Calculated properties

Compound & Symmetry & Theory & Result \\
\hline
C30H30Dy2N2O16 & P-1 & r2SCAN+rVV10 & second-order elastic constant C45 -7.9 GPa; second-order elastic constant C46 7.4 GPa; second-order elastic constant C56 -0.4 GPa \\
Ba2PtSi3 & Fmmm & r²SCAN & second-order elastic constant C44 30.6 GPa; second-order elastic constant C55 48.2 GPa; second-order elastic constant C66 29.2 GPa \\